Simulation summary

According to DFT-r2SCAN, Ca2Pd6Sn in C2/m has an optical absorption per unit volume of a small spherical particle in water between 400 and 700 nm of 22 μm²/μm³ and an optical absorption per unit volume of a small spherical particle in water between 700 and 1350 nm of 5.1 μm²/μm³. According to DFT-r2SCAN, Mn3Ni7Ge2 in I4/mmm has a volume per atom of 11.8 Å3/atom. According to DFT-r2SCAN, Ta3As in Pm-3n (constrained to the V3As lattice) has a calculated band gap of 0.00 eV. At the DFT-r2SCAN level, LaPd2Au4 in I4/mmm shows an ε1 at 633 nm of -4.5 and an imaginary permittivity ε″ at 633 nm of 15. At the DFT-r2SCAN level, Mn2Zn6Ge in C2/m shows a net spin moment of 0.00 μ_B/atom. At the DFT-r2SCAN level, ZrNiRh2 in P4/mmm shows an ε1 at 633 nm of 16 and an imaginary permittivity ε″ at 633 nm of 19. According to HSE06 + SOC, Ag2SiTe3 in Cmc21 has an intrinsic thermopower at 600 K with a scattering rate proportional to the density of states of -356 μV K⁻¹ and an intrinsic thermopower at 900 K with a scattering rate proportional to the density of states of -101 μV K⁻¹. According to r2SCAN+rVV10, a P63/mmc Nb4AlC3(0001)/P-4m2 AlGaAs2(100) [zincblende (110)] junction has a minimum atom–atom distance between film and substrate of 2.58 Å and an interface dipole (ID) of 0.249 eV.